PBEsol run on TaMo (P4/nmm), 4 + 4 superlattice finished: density of states within about 0.4 eV of the Fermi energy = 0.694 states/eV per atom